Simulation summary

When Ca4SiP in No. 141 is calculated with DFT (r2SCAN), the Si 3p PDOS per atom integrated over occupied states is 4.5, the normalized first moment of the occupied Si 3p projected density of states about E_F is -1.79 eV, the P 3p PDOS per atom integrated over occupied states is 4.9 and the normalized first moment of the occupied P 3p projected density of states about E_F is -3.14 eV.
When K2AuInI6 in No. 146 is calculated with r²SCAN+rVV10, the energy above the hull (EAH) is 72 meV atom⁻¹, the cohesive energy E_c is 2.58 eV per atom, the crystal density is 4.89 g/cc and the DFT+SOC formation energy is -0.863 eV per atom.
We ran r²SCAN with HSE06 band edges on substitutional F on the O site in B-Ta2O5 (site 8f at 0.11 0.45 0.97) (remark: further charges may be stable) and found that its zero-phonon line for hole capture in charge state 0 is 4.21 eV, its reorganization energy for hole capture by the q = 0 defect is 0.61 eV, its average vibrational quantum for hole capture by a center of charge 0 is 85 meV, its lower bound to the Huang-Rhys S factor for hole capture at a centre in charge state 0 is 7.2, its classical hole capture barrier from the configuration coordinate diagram (initial charge 0) is 5.31 eV and its luminescence peak if a centre of charge 0 captures a hole radiatively is 3.60 eV.
When FeRhF6 in No. 148 is calculated with DFT (r2SCAN), the computed electronic band gap is 1.2 eV.
We ran r²SCAN+rVV10 shifted to the HSE06 gap on Rb2YP2S7 in No. 5 and found that its long-wavelength refractive index is 2.15, its electronic contribution to the dielectric constant is 4.61, its refractive index at 589 nm is 2.23, its long-wavelength Δn is 0.114, its optical anisotropy Δn (589 nm) is 0.135 and its V_d is 19.
When substitutional Ru on the Sn site in tetragonal rutile SnO2 (1 in 8) is calculated with DSH, the computed largest energy gap near the Fermi level is 3.833 eV, the computed energy of the lowest unoccupied state relative to the highest occupied state is 3.833 eV, the total magnetization of the cell is 2 μB and the maximum spin magnetic moment on a single atom is 1.473 μB. Experimentally, undoped SnO2 (tetragonal, P42/mnm) has a band gap of 3.6 eV.
We ran DFT (r2SCAN) on Mg4PdAgAu2 in R-3m and found that its D(E_F) is 0.24 per eV per atom.
We ran r²SCAN+rVV10 on PtAsBr in No. 131 and found that its unscreened Drude plasma energy is 2.30 eV, its smallest eigenvalue of the unscreened plasma frequency tensor is 0.46 eV, its lowest volume plasmon energy E_p is 18.18 eV, its solar energy absorption of an opaque layer is 54 % and its hyperbolic spectral bandwidth Δ(ħω) is 1.68 eV.
When PdPtAgAu in No. 160 is calculated with DFT (r2SCAN), the bulk modulus B_0 is 174 GPa.
We ran DFT (r2SCAN) on VFe6Al5 in C2/m and found that its ΔE_f is -0.2 eV per atom.
We ran DFT (r2SCAN) on Sc4SiTe3 in No. 139 and found that its N_3d(E_F) of Sc in states/(eV·Sc atom) is 0.82, its N_3p(E_F) of Si in states/(eV·Si atom) is 0.077, its N_5s(E_F) of Te in states/(eV·Te atom) is 0.004 and its N_5p(E_F) of Te in states/(eV·Te atom) is 0.046.
We ran DFT (r2SCAN) on Bi12TiO20 in I23 and found that its computed E_P at the smallest direct gap is 0.03 eV.
When BaGa2SnSe6 in No. 15 is calculated with r²SCAN+rVV10, the electron density-of-states effective mass is 0.31 mₑ, the effective conduction band density of states (300 K) is 4.4e+18 per cm³, the energy distance from the lowest conduction band to the next is 0.98 eV, the m_h* is 1.1 mₑ, the effective hole mass for density of states calculations is 1.4 mₑ and the hole effective density of states (Nv) at 300 K is 4e+19 per cm³.
We ran MACE-MPA-0+D3(BJ) (machine-learned potential) on In2LuAlSe4S2 in No. 1 and found that its polycrystalline shear modulus in the Voigt-Reuss-Hill approximation is 24.11 GPa, its VRH Young's modulus is 64.49 GPa, its Γ-point frequency of the computational cell's topmost phonon branch is 315.2 1/cm, its excess enthalpy over a mechanical mixture of R3 In2LuAlS6 and R3 In2LuAlSe6 is 5.098 meV atom⁻¹, its Hill-averaged Poisson ratio is 0.338 and its longitudinal sound speed in the polycrystalline material is 4.093 km/s.
We ran r²SCAN+rVV10 with HSE06 band edges on the tetragonal NaMgAs (001)/t-HfO2 (001) heterojunction and found that its VBO (NaMgAs − HfO2) is 4.35 eV and its CBO (NaMgAs − HfO2) is -0.195 eV.
When Ag2Sn2Te3 in No. 14 is calculated with r²SCAN+rVV10, the computed band gap with SOC is 0.00 eV.